Calculations on Fe5Ga2Si (space group I4/mmm) with r2SCAN meta-GGA yield a cell volume V of 195.7 Å³, a number of atoms in the cell of 16 and a volume per atom of 12.23 Å³.

With DFT (PBEsol), we obtain for tetragonal NaCdPS4 (space group I-4, tetragonal) a unit cell volume of 365.9 Å³ and a number of formula units Z of 2.

With r2SCAN meta-GGA, we obtain for beta-GaO(OH) a unit cell volume (Z = 2) of 63.04 Å³ and a volume per atom of 7.880 Å³.

With DFT-LDA, we obtain for tetragonal SrMgPd2Cd (space group I-4m2, tetragonal) a volume of the unit cell of 210.3 Å³ and a number of atoms in the cell of 10.

Calculations on orthorhombic SrCaPd2Zn (space group Imm2, orthorhombic) with MS-PBEl yield a volume of the conventional unit cell (Z = 2) of 231.3 Å³.

With DFT-LDA, we obtain for hexagonal Zr4HfSiN2 (space group P-6m2, hexagonal) a unit-cell volume of 127.4 Å³ and a number of formula units Z of 1.

With DFT-LDA, we obtain for monoclinic Mg3Cu2 (space group C2/m, monoclinic) a unit cell volume (20 atoms) of 324.2 Å³ and a volume per atom of 16.21 Å³.

Calculations on TbFeGe2 (space group P21/m) with r2SCAN meta-GGA yield a cell volume (Z = 2) of 146.2 Å³.

With HSE06+D3(BJ), we obtain for triclinic SiSe (space group P-1, triclinic) a unit cell volume of 99.79 Å³ and a number of formula units Z of 2.

With DFT (PBEsol), we obtain for orthorhombic ZrPtSi (space group Pnma, orthorhombic) a unit cell volume (Z = 4) of 192.7 Å³ and a volume per atom of 16.06 Å³.

With HSE06 hybrid DFT, we obtain for rhombohedral HgAl2Se2 (space group R-3m, rhombohedral) a unit cell volume (hexagonal axes) of 447.8 Å³ and a number of formula units Z of 3.

Calculations on tetragonal CsCuWTe4 (space group I-4, tetragonal) with r2SCAN+rVV10 yield a conventional cell volume (Z = 2) of 478.9 Å³.

With r2SCAN meta-GGA, we obtain for Li8SrCd4 (space group I4/mmm) a unit cell volume of 566.3 Å³ and a number of atoms in the cell of 26.

Calculations on Ti5Rh4Al (space group P4/mmm) with DFT (PBEsol) yield a volume of the unit cell (Z = 1) of 147.1 Å³.

With vdW-DF3-opt1, we obtain for trigonal Zr3S3SeTe2 (space group P31m, trigonal) a volume of the unit cell (Z = 1) of 227.3 Å³.

With DFT (PBEsol), we obtain for monoclinic MgSiO3 (space group P21/c, monoclinic) a cell volume V of 840.1 Å³, a number of atoms in the cell of 80 and a volume per atom of 10.50 Å³.